| Compound | Space group | Functional | Intensity reflection coefficient at 450 nm [%] | Intensity reflection coefficient at 550 nm [%] | Intensity reflection coefficient at 633 nm [%] | Intensity reflection coefficient at 650 nm [%] |
|---|---|---|---|---|---|---|
| Pd₈LaCaB₂ | #191 | DFT (r2SCAN) | 50 | 51 | 54 | 54 |
| In₅Ni₂Nb₄ | #10 | DFT (r2SCAN) | 52 | 53 | 54 | 54 |